Simulation summary

CsCl-type MgY
functional: CHGNet 0.3.0 (machine-learned potential)
cell volume: 55.00 Å³
number of formula units Z: 1
volume per atom: 27.50 Å³

Ir₄Mn (space group R3̄m)
functional: r2SCAN
remark: not the ground state
cell volume (hexagonal axes): 213.3 Å³
number of formula units Z: 3
volume per atom: 14.22 Å³

Sr₂ZrSnO₆ (space group Amm2)
functional: MACE-MPA-0 (machine-learned potential)
cell volume: 286.9 Å³
number of atoms in the cell: 20

RhPt₂Sn₄ (space group C2/m)
functional: PBEsol
conventional cell volume: 288.7 Å³
number of atoms in the cell: 14

Mg₂Ge₂PBiAs₂ (space group C2)
functional: MACE-MPA-0+D3(BJ) (machine-learned potential)
unit cell volume (Z = 2): 408.4 Å³

AlB₇P₈ (space group P6̄m2)
functional: PET-MAD-S 1.6+D3(BJ) (machine-learned potential)
volume of the unit cell (16 atoms): 268.7 Å³

orthorhombic indium monosulfide
functional: PBE
remark: doubtful: it relaxed to a cell whose proportions differ from the given one's by over 8%
unit cell volume (8 atoms): 206.6 Å³
volume per atom: 25.83 Å³

TaMo₃N₄ (space group P3̄m1)
functional: HSE12s
unit cell volume: 79.12 Å³
number of formula units Z: 1

VCrGe₂O₈ (space group Imm2)
functional: HSE06
unit cell volume (Z = 2): 227.9 Å³

Al2O3 (space group Cmc21)
functional: r2SCAN
unit-cell volume (Z = 4): 262.8 Å³
volume per atom: 13.14 Å³

HfCuSiAs (space group P4/nmm)
functional: SOGGA
cell volume (8 atoms): 122.5 Å³

antifluorite sodium sulphide (space group Fm3̄m)
functional: LDA
unit-cell volume: 264.0 Å³
number of atoms in the cell: 12

NbCo₂ (space group P6₃/mmc)
functional: PBEsol
cell volume V (12 atoms): 147.1 Å³

NaTiSi₂O₆ (space group C2/c)
functional: r2SCAN
unit cell volume (Z = 4): 438.4 Å³
volume per atom: 10.96 Å³

BaLaPt (space group P-3m1)
functional: r2SCAN+rVV10
volume of the conventional unit cell (6 atoms): 248.3 Å³

HfBr4 (space group P-43m)
functional: rev-vdW-DF2
unit cell volume (5 atoms): 189.1 Å³
volume per atom: 37.82 Å³